DFT results

According to r²SCAN, CoFeIrV (Pmmm) has a unit-cell volume of 50.00 Å³, a number of atoms in the cell of 4 and a volume per atom of 12.50 Å³.
At the LDA level, Co₃FeNi₃ (I4mm) shows a conventional cell volume (14 atoms) of 141.6 Å³.
At the r²SCAN+rVV10 level, As₄Se₇Sn (P3̄m1) shows a unit-cell volume of 283.0 Å³, a number of formula units Z of 1 and a volume per atom of 23.58 Å³.
At the GGA-PBEsol level, antiperovskite Co₃InN shows a volume of the conventional unit cell of 54.49 Å³, a number of formula units Z of 1 and a volume per atom of 10.90 Å³.
At the r²SCAN+rVV10 level, CoCsSe₂ (Immm) shows a cell volume V of 487.4 Å³ and a number of formula units Z of 4.
According to SevenNet-0+D3(BJ) (machine-learned potential), CdGeO₆Zn₃ (R3m) has a cell volume V (hexagonal axes, 33 atoms) of 399.7 Å³.
According to GGA-PBEsol, O₄PdSe (C2/c) has a conventional cell volume of 380.2 Å³ and a number of atoms in the cell of 24.
At the r²SCAN level, B₂HfO₆Pb (R3̄) shows a unit cell volume (hexagonal axes) of 369.0 Å³ and a number of atoms in the cell of 30.
At the r²SCAN+rVV10 level, O₆SrTa₂ (P3̄1m) shows a unit-cell volume (9 atoms) of 127.9 Å³.
At the MACE-MPA-0 (machine-learned potential) level, In₃Ni₄Sb₂Sn₃ (R3m) shows a cell volume (hexagonal axes) of 745.0 Å³, a number of atoms in the cell of 36 and a volume per atom of 20.69 Å³.
According to revPBE, CdSb (Pbca) has a cell volume of 499.5 Å³ and a number of atoms in the cell of 16.
At the vdW-DF-cx level, CdEuGeSe₄ (Ama2) shows a volume of the conventional unit cell of 733.0 Å³ and a number of formula units Z of 4.
According to r²SCAN, Na2CaSi (F-43m) has a unit cell volume of 388.2 Å³, a number of formula units Z of 4 and a volume per atom of 24.26 Å³.
According to HSE, Rb2SnHg2Te4 (C2/m) has a cell volume (Z = 2) of 665.1 Å³.
At the PET-OMat-S (machine-learned potential) level, Cd3Y3AgCuZn (P-6) shows a unit cell volume of 200.2 Å³ and a number of formula units Z of 1.
At the GGA-PBEsol level, CsCl-type AgLi shows a volume of the conventional unit cell (Z = 1) of 30.31 Å³ and a volume per atom of 15.16 Å³.
At the revPBE+D3 level, chalcopyrite GeP₂Zn (I4̄2d) shows a cell volume of 310.4 Å³, a number of formula units Z of 4 and a volume per atom of 19.40 Å³.
At the optB86b-vdW level, ZrSe5 (Cmcm) shows a conventional cell volume of 628.2 Å³, a number of formula units Z of 4 and a volume per atom of 26.17 Å³.
According to r²SCAN+rVV10, Cs₄FeO₃ (P1̄) has a unit-cell volume of 413.4 Å³, a number of atoms in the cell of 16 and a volume per atom of 25.84 Å³.
At the r²SCAN level, CrGeLiMn (F4̄3m) shows a volume of the unit cell (Z = 4) of 219.8 Å³ and a volume per atom of 13.74 Å³.
At the SevenNet-l3i5 (machine-learned potential) level, Hf₃O₈Zr (I4̄2m) shows a volume of the conventional unit cell of 273.3 Å³ and a number of atoms in the cell of 24.
According to PBEsol+U, Li2CrO2 (P-3m1) (remark: not the ground state) has a unit cell volume of 64.13 Å³, a number of formula units Z of 1 and a volume per atom of 12.83 Å³.
According to r²SCAN+D4, BO₃Sb (Cc) has a volume of the conventional unit cell (20 atoms) of 312.2 Å³.
According to r²SCAN+U, Ni2TiSiO6 (Pna21) has a unit cell volume of 418.0 Å³, a number of atoms in the cell of 40 and a volume per atom of 10.45 Å³.